Simulation summary

AuNiSn (P-62m, hexagonal), +1.6% biaxial strain in the (11-20) plane | WC | density of states within about 0.2 eV of the Fermi energy 0.581 states/eV per atom